Calculated properties

According to r2SCAN+rVV10, amorphous Sb-Te-As (40 at.% Te and 20 at.% As, balance Sb) (remark: a learned potential made the glass) has a harmonic lattice specific heat CV at 100 K of 0.177 J/(g K), a harmonic lattice specific heat CV at 150 K of 0.197 J/(g K), a harmonic lattice specific heat CV at 200 K of 0.205 J/(g K), a harmonic lattice specific heat CV at 250 K of 0.209 J/(g K), a harmonic lattice specific heat CV at 300 K of 0.212 J/(g K) and a harmonic lattice specific heat CV at 400 K of 0.214 J/(g K).

At the DFT-r2SCAN level, AgCRhSr2 in #123 shows a small-sphere absorption in water over the 400–700 nm range of 25 μm²/μm³ and a small-sphere absorption in water over the 700–1350 nm range of 6.6 μm²/μm³.

At the DFT-r2SCAN level, a neutral Ta vacancy in TaMnGe in P-62m (Ta-rich) shows a formation enthalpy of 2.05 eV.

According to r2SCAN+rVV10, BaSe4SiSr in #11 has an energy offset between the first and second valence bands of 0.09 eV.

At the DFT-r2SCAN level, Li2Pb3PaS6 in C2/m shows a μ_Pa of 0.94 μB.

According to r2SCAN+rVV10, CaMgPSbSr in #36 has a stiffness coefficient c44 of 18.3 GPa, a stiffness coefficient c55 of 39.8 GPa and a stiffness coefficient c66 of 26.6 GPa.

At the r2SCAN+U level, MgMn4O8 in #12 shows a computed Eg (direct) of 1.46 eV.

At the r2SCAN+U level, As2CdFe2H2O10 in #14 shows a ρ_calc of 4.48 g cm⁻³ and an energy relative to competing phases of 9 meV/atom.

According to SevenNet-l3i5 (machine-learned potential), Co4Fe3Ge in #123 (at p = 8 GPa) has a wavenumber of the lowest-lying optical phonon at the Brillouin zone centre (negative if imaginary) of -90.94 cm-1.

According to DFT-r2SCAN, BaBiO3 in Pnnm (remark: with most of the surface rearranged) has a weighted surface energy γ̄ (Wulff shape) of 0.45 J/m^2, a dominant facet family's share of the equilibrium crystal shape (ECS) area of 53 %, an equilibrium morphology flatness of 1.09, an elongation of the Wulff shape of 1.01, a sphericity of the Wulff shape of 0.86 and a ΔEf (5 nm particle) of -1.856 eV per atom.

According to PET-OMat-S (machine-learned potential), AlGaSb2 in P-4m2 has a ΔH_mix relative to GaSb (F-43m) and AlSb (F-43m) of 1.973 meV/atom.

According to DFT-r2SCAN, Si2GeO6 in C2 has a ρ_calc of 3.204 g cm⁻³, a mean nearest-neighbour (NN) spacing of 1.631 Å, an a of 8.649 Å, a lattice parameter b of 4.903 Å, a lattice parameter c of 5.495 Å and an interaxial angle β in the conventional cell of 90.57 °.

According to DFT-r2SCAN, BaGe2O5 (barium digermanate) in #64 has a static dielectric constant of 13.5.

At the r2SCAN+U level, Cu2Nd4O7 in #12 shows a modulus of rigidity of 50 GPa and a Young's modulus E of 133 GPa.

According to DFT-r2SCAN, Al10Rh2Y in #63 has a worst-axis resistivity scaling figure of merit ρ0 × λ of 40.6 ×10⁻¹⁶ Ω m².

At the HSE06 + SOC level, chalcopyrite zinc silicon arsenide shows an undoped Seebeck coefficient at 900 K in the density-of-states scattering model of 114 μV K⁻¹.

According to DFT-r2SCAN, BaCu4Si2 in #65 has a worst-axis resistivity scaling figure of merit ρ0 × λ of 16.6 ×10⁻¹⁶ Ω m².

According to r2SCAN+rVV10, (ClO2)SbF6 in P2/c has a bulk modulus of 18.6 GPa.

According to DFT (LDA), W2GeSi3 in Cm has a density of states N(E) averaged over approximately EF ± 0.2 eV of 0.116 states/eV per atom.

According to r2SCAN+rVV10, 4H SiC(11-20)/Ta2O5(100) [C2/c] has a work of separation (WoS) of 2.46 J/m^2, a smallest cross-interface atomic separation of 1.67 Å and an interfacial dipole shift of -0.27 eV.

According to r2SCAN+D4, AgSr2 in #139 (using the Ba2Ag cell parameters) (remark: doubtful) has a density of states N(E) averaged over approximately EF ± 0.2 eV of 0.990 states/eV per atom.

According to r2SCAN+U, the random-alloy phase of LaY0.25Ti0.75O3 in #62 has an average magnitude of the local Ti spin moment (atomic spheres) of 0.66 μB.

According to r2SCAN with HSE06 band edges, a single vacancy in Si (silicon) (remark: In silicon so small a cell misses the pairing of the vacancy's bonds, so +1 comes out stable, which it isn't, and in r2SCAN the levels were 0.4 eV off) has a (+/0) thermodynamic transition level above the valence band edge of 0.50 eV, a donor ionization energy (+/0) of 0.64 eV, an acceptor ionization energy (0/-) of 0.76 eV and a (0/-) thermodynamic transition level below the conduction band edge of 0.39 eV.

According to r2SCAN+rVV10, BaSbSr in #129 has a computed band gap including spin-orbit coupling of 0.00 eV.

At the r2SCAN+rVV10 with HSE06 band edges level, an YZn(100) [Pm-3m] contact to Sr3Sn2O7(100) [Cmcm] (remark: this method failed a lab check: a barrier's change between two metals on one substrate) shows an electron barrier height of -0.32 eV and a hole barrier height of 4.45 eV.

According to DFT-HSE06, O6PoTi2 in #15 has an electronic part of the relative permittivity (εel) of 5.83, a minimum optical phonon frequency at q = 0 of 65 cm-1 and an ω_max(Γ) with LO–TO splitting of 783 cm-1.

According to DFT (LDA), Cs2Hg2Br2I3Cl in Pm (-1.6% uniaxial strain along [001]) (remark: doubtful) has a hole eff. mass (directional harmonic avg.) of 1.820 m₀.

According to DFT-r2SCAN, InPtRhZr in #216 has a Fermi-level DOS including spin-orbit effects of 0.57 per eV per atom.

According to r2SCAN+rVV10, C6H10CuN2O6S in #2 has a CBM effective mass of 22.00 m₀.

According to r2SCAN with HSE06 band edges, a vacancy on the silicon sublattice in β-C2S in #14 (remark: further charges may be stable) has a ZPL position for electron capture by a center of charge -3 of 3.39 eV, a relaxation energy for electron capture in charge state -3 of 1.50 eV, an average phonon energy for electron capture in charge state -3 of 53 meV, a lower bound to the Huang-Rhys S factor for electron capture at a centre in charge state -3 of 28.1, a classical barrier for nonradiative electron capture in the -3 charge state of 0.60 eV and a photoluminescence peak energy for radiative recombination of a conduction-band electron with the defect in charge state -3 of 1.89 eV.

At the DFT-r2SCAN level, the (112) surface plane of PbTe2 in #140 shows a surface energy per unit area of 0.18 J/m^2.

At the r2SCAN+U level, CrF6Sc in #225 shows a Bader volume averaged over Sc sites of 8.1 Å3, a Bader volume averaged over Cr sites of 7.4 Å3 and a Bader volume averaged over F sites of 15.7 Å3.